Within r²SCAN, amorphous PO2.14N0.24 on ML WS2 (remark: a learned potential made the glass; this method failed its lab check) is found to have a volumetric mass density of the gate dielectric of 1.888 g/cm^3 and a high-frequency dielectric constant of the insulator of 2.033.

amorphous Mg0.8Ti0.2O0.87N0.22 on GaSb was studied in r²SCAN (remark: a learned potential made the glass; this method failed its lab check), where its volumetric mass density of the gate dielectric equals 3.144 g/cm^3 and its high-frequency dielectric constant of the insulator equals 3.673.

Within r²SCAN, amorphous Si0.9Hf0.1O2 on InGaP2 (remark: a learned potential made the glass; this method failed its lab check) is found to have a volumetric mass density of the gate dielectric of 2.778 g/cm^3 and a high-frequency dielectric constant of the insulator of 2.253.

amorphous Si0.6Sc0.4O1.8 on Ge was studied in r²SCAN (remark: a learned potential made the glass; this method failed its lab check), where its volumetric mass density of the gate dielectric equals 2.682 g/cm^3 and its high-frequency dielectric constant of the insulator equals 2.716.

amorphous Ca0.6Zr0.4O1.4 on GaN was studied in r²SCAN (remark: a learned potential made the glass), where its volumetric mass density of the gate dielectric equals 3.77 g/cm^3 and its high-frequency dielectric constant of the insulator equals 3.54.

amorphous Zr0.8Er0.2O1.9 on ML MoS2 was studied in r²SCAN (remark: a learned potential made the glass; this method failed its lab check), where its volumetric mass density of the gate dielectric equals 6.095 g/cm^3 and its high-frequency dielectric constant of the insulator equals 4.454.